Ba<sub>7</sub>Pt<sub>5</sub> intermetallic [C2/m, monoclinic] was studied in r²SCAN, where its density ρ equals 7.55 g/cm3, its energy above the lowest-energy combination of other phases equals 35 meV/atom, its cohesive energy per atom equals 4.33 eV atom⁻¹ and its DOS(E<sub>F</sub>) equals 0.49 per eV per atom.
Within r²SCAN, scandium hafnium nitride (Sc<sub>2</sub>Hf<sub>5</sub>N<sub>7</sub>) [R-3m, rhombohedral] (no spin) is found to have a density ρ of 11.14 g/cm3, a cohesive energy per atom of 7.28 eV atom⁻¹ and a DOS(E<sub>F</sub>) of 0.26 per eV per atom.
FeCr7N16 [P-6m2] was studied in r²SCAN, where its density ρ equals 5.68 g/cm3 and its energy above the lowest-energy combination of other phases equals 281 meV/atom.
Within r²SCAN, Be<sub>2</sub>TeS [I-42d, tetragonal] is found to have a density ρ of 4.06 g/cm3, an energy above the lowest-energy combination of other phases of 72 meV/atom and a cohesive energy per atom of 3.98 eV atom⁻¹.
Within r²SCAN, AgPtAuF6 [P-31c] is found to have a density ρ of 7.72 g/cm3.
Hf3ZrSi4O16 [P-4m2] was studied in r²SCAN, where its density ρ equals 6.36 g/cm3, its energy above the lowest-energy combination of other phases equals 0 meV/atom and its cohesive energy per atom equals 7.15 eV atom⁻¹.
Within r2SCAN+rVV10, melt-quenched amorphous gallium indium aluminum tin oxide (In/(Ga+In+Al+Sn) = 0.3, Al/(Ga+In+Al+Sn) = 0.11, Sn/(Ga+In+Al+Sn) = 0.08) (remark: a learned potential made the glass) is found to have a density ρ of 5.761 g/cm3, a Young's modulus of elasticity of 128.273 GPa, an average cation coordination of 5.064, a mean bond length of 1.991 angstrom and a formation energy per atom of -2.053 eV atom⁻¹.
Al5N2PAs2 [Cm] was studied in r²SCAN, where its density ρ equals 3.482 g/cm3, its mean nearest-neighbour (NN) spacing equals 2.103 angstrom, its lattice parameter a equals 11.87 angstrom, its unit cell dimension b equals 3.604 angstrom, its unit-cell edge length c equals 8.901 angstrom and its conventional unit-cell parameter β equals 120.6 deg.
C16 Zr<sub>2</sub>Ni (no spin) was studied in r²SCAN, where its density ρ equals 7.29 g/cm3, its cohesive energy per atom equals 5.65 eV atom⁻¹ and its DOS(E<sub>F</sub>) equals 0.943 per eV per atom. Experimentally, Zr2Ni (I4/mcm) has a density of 7.234 g/cm³ (single crystal, 293 K).
mercury cadmium sulfide (Hg<sub>2</sub>CdS<sub>3</sub>) [C2, monoclinic] was studied in r²SCAN, where its density ρ equals 6.92 g/cm3, its energy above the lowest-energy combination of other phases equals 25 meV/atom and its cohesive energy per atom equals 2.21 eV atom⁻¹.
vanadium ruthenium zinc silicide (V<sub>2</sub>Ru<sub>4</sub>ZnSi) [P4/nmm, tetragonal] (2 + 2 superlattice) was studied in r²SCAN, where its density ρ equals 9.533 g/cm3, its mean nearest-neighbour (NN) spacing equals 2.529 angstrom, its lattice parameter a equals 4.186 angstrom, its unit-cell edge length c equals 11.92 angstrom, its avg. distance from Si to its 8 NNs equals 2.547 angstrom and its avg. distance from Zn to its 8 NNs equals 2.592 angstrom.
Within r2SCAN+rVV10, PF<sub>3</sub> (phosphorus trifluoride) [R3m, rhombohedral] is found to have a density ρ of 2.17 g/cm3, an energy above the lowest-energy combination of other phases of 38 meV/atom and a cohesive energy per atom of 4.04 eV atom⁻¹.
manganese boride (Mn<sub>3</sub>B) [P2<sub>1</sub>/m, monoclinic] was studied in r²SCAN, where its density ρ equals 6.30 g/cm3, its energy above the lowest-energy combination of other phases equals 187 meV/atom, its cohesive energy per atom equals 4.02 eV atom⁻¹ and its DOS(E<sub>F</sub>) equals 0.44 per eV per atom.
tantalum niobium palladium selenide (TaNb<sub>6</sub>PdSe) [P4/nmm, tetragonal] was studied in rev-vdW-DF2, where its density ρ equals 9.52 g/cm3, its energy above the lowest-energy combination of other phases equals 45 meV/atom and its DOS(E<sub>F</sub>) equals 0.85 per eV per atom.
amorphous Si70Y16B14 oxide was studied in r2SCAN+rVV10 (remark: a learned potential made the glass), where its density ρ equals 2.673 g/cm3, its Young's modulus of elasticity equals 58.359 GPa, its average cation coordination equals 4.155, its mean bond length equals 1.748 angstrom and its formation energy per atom equals -3.039 eV atom⁻¹.
lead titanium oxide (Pb<sub>3</sub>TiO<sub>4</sub>) [P4<sub>2</sub>/mbc, tetragonal] was studied in r2SCAN+U+rVV10, where its density ρ equals 8.37 g/cm3, its energy above the lowest-energy combination of other phases equals 408 meV/atom and its DOS(E<sub>F</sub>) equals 0.26 per eV per atom.
CaB<sub>3</sub>C<sub>3</sub> [R32, rhombohedral] was studied in r²SCAN, where its density ρ equals 2.16 g/cm3, its energy above the lowest-energy combination of other phases equals 159 meV/atom, its cohesive energy per atom equals 6.42 eV atom⁻¹ and its DOS(E<sub>F</sub>) equals 0.27 per eV per atom.
Within r2SCAN+rVV10, melt-quenched amorphous Ge–Te–Se (20 at.% Ge, 53 at.% Te and 27 at.% Se) (remark: a learned potential made the glass) is found to have a density ρ of 5.086 g/cm3, a Young's modulus of elasticity of 18.648 GPa, an average coordination number of 2.467, a mean bond length of 2.588 angstrom and a formation energy per atom of -0.024 eV atom⁻¹.
Within r2SCAN+rVV10, YIrCu intermetallic [Imma, orthorhombic] is found to have a density ρ of 11.36 g/cm3, an energy above the lowest-energy combination of other phases of -8 meV/atom, a cohesive energy per atom of 5.95 eV atom⁻¹ and a DOS(E<sub>F</sub>) of 0.47 per eV per atom.
Within r2SCAN+rVV10, melt-quenched amorphous As–Te–Se (30 at.% As, 31 at.% Te and 39 at.% Se) (remark: a learned potential made the glass) is found to have a density ρ of 4.933 g/cm3, a Young's modulus of elasticity of 17.534 GPa, an average coordination number of 2.340, a mean bond length of 2.543 angstrom and a formation energy per atom of 0.031 eV atom⁻¹.
melt-quenched amorphous magnesium aluminum silicon oxide (Al/(Mg+Al+Si) = 0.35, Si/(Mg+Al+Si) = 0.26) was studied in r2SCAN+rVV10 (remark: a learned potential made the glass), where its density ρ equals 2.91 g/cm3.
Within r²SCAN, MgAu4Al3 [R3] is found to have a density ρ of 11.10 g/cm3, an energy above the lowest-energy combination of other phases of 72 meV/atom, a cohesive energy per atom of 3.67 eV atom⁻¹ and a DOS(E<sub>F</sub>) of 0.31 per eV per atom.
Within r²SCAN, U3Fe2Si7 [Cmmm] is found to have a density ρ of 8.60 g/cm3, an energy above the lowest-energy combination of other phases of -3 meV/atom, a cohesive energy per atom of 5.30 eV atom⁻¹ and a DOS(E<sub>F</sub>) of 0.40 per eV per atom. Measurements on it find a density of 8.6 g/cm³ (X-ray density, X-ray diffraction).
4H-SiC [P63mc] was studied in r2SCAN+rVV10, where its density ρ equals 3.23 g/cm3, its energy above the lowest-energy combination of other phases equals -318 meV/atom and its cohesive energy per atom equals 6.59 eV atom⁻¹. Measurements on it find a density of 3.2 g/cm³ (4-layer polytype, ceramic, sintered, mixed 4H/6H, powder with 1.69 wt% O). Measurements on SiC (phase not stated) find a cohesive energy of 6.34 eV per atom (bulk 3D crystal).
zirconium titanium silicide (ZrTiSi<sub>2</sub>) [Pmmm, orthorhombic] was studied in GGA-PBEsol, where its density ρ equals 5.123 g/cm3, its mean nearest-neighbour (NN) spacing equals 2.695 angstrom, its lattice parameter a equals 3.762 angstrom, its unit cell dimension b equals 3.860 angstrom, its unit-cell edge length c equals 4.357 angstrom and its avg. distance from Si to its 12 NNs equals 2.828 angstrom.
ZnSiO<sub>3</sub> (zinc metasilicate) [Amm2, orthorhombic] was studied in HSE, where its density ρ equals 3.586 g/cm3, its mean nearest-neighbour (NN) spacing equals 1.698 angstrom, its lattice parameter a equals 2.885 angstrom, its unit cell dimension b equals 5.432 angstrom, its unit-cell edge length c equals 8.360 angstrom and its ⟨d⟩ from the Si site to its 4 NNs equals 1.649 angstrom. As measured, ZnSiO3 (ilmenite, R-3) has a density of 5.253 g/cm³ (X-ray density, powder X-ray diffraction).
hafnium tantalum carbide (HfTaC) [P3m1, trigonal] was studied in r²SCAN, where its density ρ equals 13.79 g/cm3, its energy above the lowest-energy combination of other phases equals 78 meV/atom, its cohesive energy per atom equals 7.99 eV atom⁻¹ and its DOS(E<sub>F</sub>) equals 0.77 per eV per atom.
calcium indium nitride (Ca<sub>7</sub>In<sub>3</sub>N<sub>2</sub>) [Cmmm, orthorhombic] was studied in r²SCAN, where its density ρ equals 3.68 g/cm3, its energy above the lowest-energy combination of other phases equals 19 meV/atom, its cohesive energy per atom equals 3.40 eV atom⁻¹ and its DOS(E<sub>F</sub>) equals 0.46 per eV per atom.
Within r2SCAN+rVV10, platinum telluride (Pt<sub>3</sub>Te<sub>8</sub>) [R-3, rhombohedral] is found to have a density ρ of 9.66 g/cm3, an energy above the lowest-energy combination of other phases of 84 meV/atom, a cohesive energy per atom of 3.76 eV atom⁻¹ and a DOS(E<sub>F</sub>) of 0.51 per eV per atom.
MgMnPd<sub>2</sub> intermetallic [Pmma, orthorhombic] was studied in r²SCAN, where its density ρ equals 7.85 g/cm3, its cohesive energy per atom equals 3.81 eV atom⁻¹ and its DOS(E<sub>F</sub>) equals 0.308 per eV per atom.
Na<sub>2</sub>Ba<sub>6</sub>Nb<sub>2</sub>O<sub>9</sub>(PO<sub>4</sub>)<sub>2</sub> [P-3m1, trigonal] was studied in r²SCAN, where its density ρ equals 5.40 g/cm3, its energy above the lowest-energy combination of other phases equals -27 meV/atom and its cohesive energy per atom equals 5.89 eV atom⁻¹.
Zn<sub>4</sub>As<sub>2</sub>Se [C2, monoclinic] was studied in r2SCAN+rVV10, where its density ρ equals 5.60 g/cm3, its energy above the lowest-energy combination of other phases equals 20 meV/atom and its cohesive energy per atom equals 2.58 eV atom⁻¹.